DD-RSH-CAM run on barium hexathiodiphosphate(IV) (Ba2P2S6) (P21/c, No. 14), Br at the S position, 4e (0.31, 0.53, 0.25) (remark: further charges may be stable) finished: transition level above valence band (+1/-1) = 2.62 eV, transition level below conduction band (+1/-1) = 2.46 eV